DFT results

r²SCAN+rVV10 predicts that MgSb₂S₄ (C2/m, monoclinic) has an electrons per atom (filled shells, Sb 5s) of 1.9, a band centre from the valence band top (filled shells, Sb 5s) of -8.16 eV, an electrons per atom (filled shells, Sb 5p) of 2.4, an electrons per atom (filled shells, S 3p) of 4.8 and a band centre from the valence band top (filled shells, S 3p) of -2.62 eV. HISS gives Zr₃As (zirconium arsenide) (Pm-3n, cubic) a bulk modulus of 113 GPa.